Computed values

## AlBe₂AgO₄ (R3̄m, rhombohedral)
r2SCAN results
volume of the conventional unit cell (hexagonal axes): 212.4 Å³
number of formula units Z: 3
volume per atom: 8.850 Å³

## La3CuN3 (P4/mmm)
PET-OMat-S (machine-learned potential) results
unit cell volume: 124.9 Å³
number of atoms in the cell: 7

## RuLuO₃ (Pnma, orthorhombic)
r2SCAN results
volume of the conventional unit cell (Z = 4): 221.8 Å³
volume per atom: 11.09 Å³

## AgNa₂PS₄ (Pmn2₁, orthorhombic)
r2SCAN results
unit-cell volume: 355.0 Å³
number of formula units Z: 2

## SrNaB₁₂ (Fm3̄m, cubic)
r2SCAN results
volume of the conventional unit cell (Z = 4): 578.5 Å³

## Cu₁₅O₂₀As₂ (P1̄, triclinic)
r2SCAN results
unit cell volume (37 atoms): 396.6 Å³

## SnInAu (Amm2, orthorhombic)
PBEsol results
unit-cell volume: 573.7 Å³
number of atoms in the cell: 24

## SnTa (P6₃/mmc, hexagonal)
rSCAN results
cell volume V: 109.3 Å³
number of formula units Z: 2
volume per atom: 27.33 Å³

## TmZn (Pm-3m)
MS2 results
unit cell volume: 41.46 Å³
number of atoms in the cell: 2
volume per atom: 20.73 Å³

## Ta2MoCo (Fm-3m)
r2SCAN results
cell volume V (Z = 4): 249.4 Å³
volume per atom: 15.59 Å³

## AlLiRb₂Br₆ (P3̄m1, trigonal)
r²SCAN+rVV10 results
unit cell volume (Z = 1): 290.5 Å³

## TiZr₃O₈ (Amm2, orthorhombic)
rigid-ion Morse (force field) results
remark: doubtful
cell volume V: 258.8 Å³
number of formula units Z: 2

## hafnium zirconate (HfZrO₄) (Cmmm, orthorhombic)
PBE+U results
volume of the conventional unit cell: 155.5 Å³
number of atoms in the cell: 12
volume per atom: 12.96 Å³

## PtZrLa (P4/nmm, tetragonal)
r²SCAN+D4 results
volume of the conventional unit cell: 154.5 Å³
number of formula units Z: 2

## GeSiCSn (Pmm2, orthorhombic)
r2SCAN results
volume of the conventional unit cell: 147.1 Å³
number of formula units Z: 2
volume per atom: 18.39 Å³

## α-plutonium disilicide
r2SCAN results
unit cell volume (12 atoms): 226.8 Å³
volume per atom: 18.90 Å³

## Hf₂N₂O (I4/mmm, tetragonal)
WC results
cell volume V (10 atoms): 171.0 Å³
volume per atom: 17.10 Å³

## BiRh₄Nb₄Sb₃ (P4̄3m, cubic)
PET-OMat-S (machine-learned potential) results
cell volume (12 atoms): 245.4 Å³

## GaRh₇Fe₆ (R3̄, rhombohedral)
r2SCAN results
conventional cell volume (hexagonal axes): 563.2 Å³
number of formula units Z: 3

## silicon(IV) oxide (SiO₂) (I4₁/amd, tetragonal)
PBEsol results
unit cell volume (12 atoms): 103.8 Å³

## Cr2TaNb2N5 (P1)
PET-OMat-S (machine-learned potential) results
unit cell volume: 201.3 Å³
number of atoms in the cell: 20

## Pd₈PtBa₃ (R3̄m, rhombohedral)
r2SCAN results
conventional cell volume (hexagonal axes, Z = 3): 732.8 Å³

## HfTaC2 (R-3m)
PBEsol results
unit-cell volume (hexagonal axes): 138.2 Å³
number of formula units Z: 3

## Sb2SeSTe (P2/m)
PBE+D3(BJ) results
volume of the unit cell (10 atoms): 271.0 Å³
volume per atom: 27.10 Å³